Calculated properties

Calculations on OsPt3Sb3As3Te2 in P21 with HSE yield a calculated band gap of 0.44 eV.

With HSE, we obtain for C7H5AgN4 in P21/c a calculated band gap of 4.22 eV.

Calculations on strontium zirconium oxide (SrZrO3) in Pnma (+2% (001) biaxial strain, out-of-plane dimension fixed) with optB88-vdW yield a calculated band gap of 3.64 eV.

With r²SCAN+rVV10, we obtain for KLiCrO4 in I-4 (ε_biax = +1% in the (001) plane) a calculated band gap of 3.33 eV.

With HSE, we obtain for ordered Zr0.75Ti0.25O2 in I-42m a calculated band gap of 5.13 eV.

Calculations on Sc2In3AlN6 in P3m1 (ε_biax = +1.2% in the (0001) plane) with HSE yield a calculated band gap of 2.22 eV.

Calculations on BaVCoP2 in I-4m2 with r²SCAN yield a calculated band gap of 0.00 eV.

With DFT-LDA, we obtain for Pd5SiP in P4/mmm a calculated band gap of 0.00 eV.

With HSE, we obtain for ordered Na2.5Li0.5CoCO7P in P1 a calculated band gap of 4.73 eV.

Calculations on ordered Hf0.5Ti0.5Br3 in P-31m (ε_biax = +4.5% in the (11-20) plane) with GGA-PBEsol yield a calculated band gap of 0.00 eV.

Calculations on Mg3PN in P4/mbm with HSE yield a calculated band gap of 2.28 eV.

Calculations on ScHfP2 in P4/mmm with r²SCAN yield a calculated band gap of 0.00 eV.

With r²SCAN+rVV10, we obtain for Sr3PbTe4 in Pmmm a calculated band gap of 1.96 eV.

Calculations on Y2Ni4ZnSn3 in P-4m2 with r²SCAN yield a calculated band gap of 0.00 eV.

With HSE, we obtain for K2TiTeS2 in Cmcm a calculated band gap of 1.41 eV.

Calculations on TiAg2Sb in P4/mmm (at the lattice parameters of TiCu2Sb) with HSE yield a calculated band gap of 0.00 eV.